| Compound | Space group | Theory | Result |
|---|---|---|---|
| CaMg5Sn6 | Immm | DFT-r2SCAN | unscreened plasma energy of the conduction electrons 7.57 eV; smallest principal Drude plasma energy ħω_p 5.94 eV; energy of the lowest plasmon mode 12.71 eV; −Re(ε)/Im(ε) at a wavelength of 633 nm 0.68; solar absorptance αs (opaque) 23 %; luminous transmittance T_lum for a 10 nm thin film 22 % |
| Ir4Ag2B3 | Amm2 | DFT-r2SCAN | unscreened plasma energy of the conduction electrons 5.35 eV; smallest principal Drude plasma energy ħω_p 2.90 eV; energy of the lowest plasmon mode 23.87 eV; solar absorptance αs (opaque) 44 %; luminous transmittance T_lum for a 10 nm thin film 31 %; spectral width of the indefinite-permittivity range 0.00 eV |
| Sc4PdAl3 | P4/mmm | DFT-r2SCAN | unscreened plasma energy of the conduction electrons 3.32 eV; smallest principal Drude plasma energy ħω_p 2.44 eV; energy of the lowest plasmon mode 13.88 eV; −Re(ε)/Im(ε) at a wavelength of 633 nm 0.15; solar absorptance αs (opaque) 43 %; luminous transmittance T_lum for a 10 nm thin film 22 % |
| FeCo4Ni4 | I4/mmm | DFT-r2SCAN | unscreened plasma energy of the conduction electrons 6.51 eV; smallest principal Drude plasma energy ħω_p 6.44 eV; energy of the lowest plasmon mode 11.79 eV; −Re(ε)/Im(ε) at a wavelength of 633 nm 0.43; solar absorptance αs (opaque) 30 %; luminous transmittance T_lum for a 10 nm thin film 19 % |
| RuPd3In4 | P4/mmm | DFT-r2SCAN | unscreened plasma energy of the conduction electrons 5.59 eV; smallest principal Drude plasma energy ħω_p 4.58 eV; energy of the lowest plasmon mode 11.73 eV; −Re(ε)/Im(ε) at a wavelength of 633 nm 0.56; solar absorptance αs (opaque) 39 %; luminous transmittance T_lum for a 10 nm thin film 41 % |
| CaZn2Sn2 | C2/m | DFT-r2SCAN | unscreened plasma energy of the conduction electrons 1.89 eV; smallest principal Drude plasma energy ħω_p 1.33 eV; energy of the lowest plasmon mode 12.63 eV; solar absorptance αs (opaque) 40 %; luminous transmittance T_lum for a 10 nm thin film 14 %; spectral width of the indefinite-permittivity range 0.00 eV |
| Ca8Au2Sn | C2/m | DFT-r2SCAN | unscreened plasma energy of the conduction electrons 2.14 eV; smallest principal Drude plasma energy ħω_p 1.90 eV; energy of the lowest plasmon mode 10.37 eV; −Re(ε)/Im(ε) at a wavelength of 633 nm 0.57; solar absorptance αs (opaque) 41 %; luminous transmittance T_lum for a 10 nm thin film 42 % |
| TiIn2 | P4/mmm | DFT-r2SCAN | unscreened plasma energy of the conduction electrons 4.87 eV; smallest principal Drude plasma energy ħω_p 3.80 eV; energy of the lowest plasmon mode 12.88 eV; solar absorptance αs (opaque) 46 %; luminous transmittance T_lum for a 10 nm thin film 24 %; spectral width of the indefinite-permittivity range 0.00 eV |
| Ag2Au8Zn | C2/m | DFT-r2SCAN | unscreened plasma energy of the conduction electrons 7.63 eV; smallest principal Drude plasma energy ħω_p 7.14 eV; −Re(ε)/Im(ε) at a wavelength of 633 nm 5.0; solar absorptance αs (opaque) 18 %; luminous transmittance T_lum for a 10 nm thin film 59 %; spectral width of the indefinite-permittivity range 0.00 eV |
| Nb2CrFe | P4/mmm | DFT-r2SCAN | unscreened plasma energy of the conduction electrons 5.65 eV; smallest principal Drude plasma energy ħω_p 5.59 eV; energy of the lowest plasmon mode 11.04 eV; solar absorptance αs (opaque) 38 %; luminous transmittance T_lum for a 10 nm thin film 15 %; spectral width of the indefinite-permittivity range 0.00 eV |
| Ac2PtZn3 | Pmm2 | DFT-r2SCAN | unscreened plasma energy of the conduction electrons 3.85 eV; smallest principal Drude plasma energy ħω_p 3.45 eV; −Re(ε)/Im(ε) at a wavelength of 633 nm 1.1; solar absorptance αs (opaque) 31 %; luminous transmittance T_lum for a 10 nm thin film 41 %; average interband ε₂ between 800 and 2500 nm 56 |
| Rh2TaSi | Cmcm | DFT-r2SCAN | unscreened plasma energy of the conduction electrons 3.70 eV; smallest principal Drude plasma energy ħω_p 3.17 eV; energy of the lowest plasmon mode 22.04 eV; solar absorptance αs (opaque) 44 %; luminous transmittance T_lum for a 10 nm thin film 16 %; spectral width of the indefinite-permittivity range 0.00 eV |
| Ru2HfAl | P4/mmm | DFT-r2SCAN | unscreened plasma energy of the conduction electrons 5.34 eV; smallest principal Drude plasma energy ħω_p 4.82 eV; energy of the lowest plasmon mode 16.35 eV; solar absorptance αs (opaque) 50 %; luminous transmittance T_lum for a 10 nm thin film 33 %; spectral width of the indefinite-permittivity range 0.00 eV |
| GdB2C2 | P4/mbm | DFT-r2SCAN | unscreened plasma energy of the conduction electrons 4.55 eV; smallest principal Drude plasma energy ħω_p 4.35 eV; energy of the lowest plasmon mode 17.51 eV; solar absorptance αs (opaque) 53 %; luminous transmittance T_lum for a 10 nm thin film 61 %; spectral width of the indefinite-permittivity range 0.00 eV |
| La6In2NF | Fm-3m | r2SCAN+rVV10 | unscreened plasma energy of the conduction electrons 3.05 eV; energy of the lowest plasmon mode 8.24 eV; −Re(ε)/Im(ε) at a wavelength of 633 nm 0.44; solar absorptance αs (opaque) 42 %; luminous transmittance T_lum for a 10 nm thin film 28 %; average interband ε₂ between 800 and 2500 nm 29 |
| Ca2Ni3ZnP4 | P-4m2 | DFT-r2SCAN | unscreened plasma energy of the conduction electrons 3.83 eV; smallest principal Drude plasma energy ħω_p 2.57 eV; energy of the lowest plasmon mode 17.77 eV; −Re(ε)/Im(ε) at a wavelength of 633 nm 0.13; solar absorptance αs (opaque) 48 %; luminous transmittance T_lum for a 10 nm thin film 50 % |
| FeBe4Al | F-43m | DFT-r2SCAN | unscreened plasma energy of the conduction electrons 2.49 eV; energy of the lowest plasmon mode 20.21 eV; solar absorptance αs (opaque) 51 %; luminous transmittance T_lum for a 10 nm thin film 19 %; average interband ε₂ between 800 and 2500 nm 21 |
| Mn3AlC | Pm-3m | DFT-r2SCAN | unscreened plasma energy of the conduction electrons 2.28 eV; energy of the lowest plasmon mode 16.17 eV; solar absorptance αs (opaque) 49 %; luminous transmittance T_lum for a 10 nm thin film 28 %; average interband ε₂ between 800 and 2500 nm 28 |
| TiIr2Al3 | Pmc21 | DFT-r2SCAN | unscreened plasma energy of the conduction electrons 2.82 eV; smallest principal Drude plasma energy ħω_p 1.14 eV; energy of the lowest plasmon mode 19.56 eV; solar absorptance αs (opaque) 48 %; luminous transmittance T_lum for a 10 nm thin film 24 %; spectral width of the indefinite-permittivity range 0.14 eV |
| Sc5Ni2Te | I4/mcm | DFT-r2SCAN | unscreened plasma energy of the conduction electrons 1.60 eV; smallest principal Drude plasma energy ħω_p 1.41 eV; energy of the lowest plasmon mode 14.77 eV; −Re(ε)/Im(ε) at a wavelength of 633 nm 0.04; solar absorptance αs (opaque) 46 %; luminous transmittance T_lum for a 10 nm thin film 33 % |
| Y2MgTiN | P4/mmm | DFT-r2SCAN | unscreened plasma energy of the conduction electrons 2.24 eV; energy of the lowest plasmon mode 12.48 eV; solar absorptance αs (opaque) 52 %; luminous transmittance T_lum for a 10 nm thin film 30 %; average interband ε₂ between 800 and 2500 nm 20 |
| YCuC | C2/m | DFT-r2SCAN | unscreened plasma energy of the conduction electrons 3.82 eV; smallest principal Drude plasma energy ħω_p 3.23 eV; energy of the lowest plasmon mode 13.89 eV; −Re(ε)/Im(ε) at a wavelength of 633 nm 0.06; solar absorptance αs (opaque) 47 %; luminous transmittance T_lum for a 10 nm thin film 35 % |
| Ti3ZnCN | P-3m1 | DFT-r2SCAN | unscreened plasma energy of the conduction electrons 2.91 eV; smallest principal Drude plasma energy ħω_p 1.38 eV; energy of the lowest plasmon mode 12.94 eV; solar absorptance αs (opaque) 44 %; luminous transmittance T_lum for a 10 nm thin film 26 %; spectral width of the indefinite-permittivity range 0.00 eV |
| Ga8Al3 | C2/m | DFT-r2SCAN | unscreened plasma energy of the conduction electrons 11.38 eV; smallest principal Drude plasma energy ħω_p 10.85 eV; energy of the lowest plasmon mode 14.20 eV; −Re(ε)/Im(ε) at a wavelength of 633 nm 4.0; solar absorptance αs (opaque) 6 %; luminous transmittance T_lum for a 10 nm thin film 8 % |